Calculated properties

At the MACE-MPA-0 (machine-learned potential) level, ScTaPt2Ga2 (Pmc21) shows a volume of the conventional unit cell of 199.4 Å³ and a number of atoms in the cell of 12. At the PET-OMat-S (machine-learned potential) level, MgY2Ni4Sn3 (P-4m2, No. 115) shows a volume of the conventional unit cell of 191.7 Å³ and a number of formula units Z of 1. At the DFT-r2SCAN level, DyAuGe (P63mc, No. 186) shows a unit cell volume of 124.3 Å³ and a number of atoms in the cell of 6. According to mBEEF, K2TlInSb2 (Cm) has a volume of the unit cell of 450.0 Å³ and a number of atoms in the cell of 12. At the DFT-PBE level, Ge5HfN8 (Pm, No. 6) shows a cell volume (Z = 1) of 191.5 Å³. At the DFT-r2SCAN level, Fe3VSe4 (P-4, No. 81) shows a cell volume (8 atoms) of 174.8 Å³. At the DFT (LDA) level, HfGeS (P4/nmm, No. 129) shows a cell volume of 99.11 Å³ and a number of formula units Z of 2. At the DFT-r2SCAN level, SrNi5P2 (Immm, No. 71) shows a unit cell volume of 217.3 Å³, a number of atoms in the cell of 16 and a volume per atom of 13.58 Å³. At the PET-OMAD-S+D3(BJ) (machine-learned potential) level, NaLiIn2Se4 (I-4) shows a volume of the unit cell of 431.5 Å³ and a number of formula units Z of 2. At the PET-OMat-S (machine-learned potential) level, Pb3SnC2 (P-3m1, No. 164) (remark: doubtful: it relaxed to a cell whose proportions differ from the given one's by over 8%) shows a conventional cell volume (Z = 2) of 303.9 Å³. According to AM05, Fe (I4/mmm, No. 139) has a volume of the unit cell (2 atoms) of 20.14 Å³ and a volume per atom of 10.07 Å³. According to vdW-DF-cx, SrPt3Ag2 (P6/mmm, No. 191) has a conventional cell volume of 115.9 Å³ and a number of formula units Z of 1.